DFT results

At the DFT (r2SCAN) level, ThOsIrSi2 in P4/nmm, #129 shows a volume of the conventional unit cell of 173.9 Å³ and a number of formula units Z of 2.
At the rSCAN level, CsIO3 (caesium iodate) in R3m, #160 shows a volume of the conventional unit cell (hexagonal axes) of 303.7 Å³ and a number of formula units Z of 3.
At the hybrid DFT (HSE06) level, PdPtSi in F-43m shows a volume of the conventional unit cell (Z = 4) of 182.9 Å³ and a volume per atom of 15.24 Å³.
According to DFT (r2SCAN), W2Mn2FeB5 in Cmcm, #63 has a volume of the conventional unit cell of 372.8 Å³ and a number of atoms in the cell of 40.
According to DFT (r2SCAN), Ti4GeC2P in P-6m2, #187 has a volume of the conventional unit cell (8 atoms) of 103.8 Å³.
According to DFT-PBEsol, 2H-aluminium nitride has a volume of the conventional unit cell (4 atoms) of 41.84 Å³ and a volume per atom of 10.46 Å³.
At the DFT (r2SCAN) level, Mo16Ni31Ru in Fmm2, #42 shows a volume of the conventional unit cell of 2323 Å³ and a number of formula units Z of 4.
According to DFT (r2SCAN), NaLiIrCl6 in P-31c, #163 has a volume of the conventional unit cell of 410.0 Å³ and a number of formula units Z of 2.